Computed values

r2SCAN gives the (01-12) surface of Ni2ZnSi3 [R3m] (no spin) an E_surf of 1.43 J m-2.

r²SCAN+rVV10 predicts that the (1 0 3) MgZn3Te4 surface [I-42m] has an E_surf of 0.56 J m-2.

HSE06 predicts that the (0 0 1) Ba3Sr surface [Cmcm] (6.8 Å thick film) (remark: doubtful: it includes the strain energy of another functional's geometry) has an E_surf of 0.30 J m-2.

r2SCAN predicts that the (11-21) Au5Tl surface [P6/mmm] has an E_surf of 0.71 J m-2.

r2SCAN predicts that the (0 1 0) LiB6C surface [Amm2] (Li termination above 2 B) has an E_surf of 2.33 J m-2.

r2SCAN gives the (0 2 1) CaAg10Zn2 surface [Fmmm] an E_surf of 0.98 J m-2.

r2SCAN gives the (10-10) TiSi3C4 surface [P3m1] (remark: may be polar) an E_surf of 2.59 J m-2.

MACE-MPA-0 (machine-learned potential) gives the (0 0 1) La5Ir2 surface [C2/c] (7.3 Å thick film) an E_surf of 0.74 J m-2.

r²SCAN+SOC gives the (1 1 0) Pd8Cu surface [I4/mmm] (17.3 Å thick film) (remark: doubtful: it includes the strain energy of another functional's geometry) an E_surf of 1.71 J m-2.

r2SCAN predicts that the (11-20) surface of Pd2Cu7 [P-31m] (4.5 Å film) has an E_surf of 1.71 J m-2.

HSE06 gives the (1 0 0) SrAu2Zn2 surface [I4/mmm] (4.2 Å thick film) (remark: doubtful: it includes the strain energy of another functional's geometry) an E_surf of 0.79 J m-2.

optB88-vdW predicts that the (110) surface of BaAg2Sb2 [P4/nmm] (7.2 Å film) (remark: doubtful: it includes the strain energy of another functional's geometry) has an E_surf of 0.64 J m-2.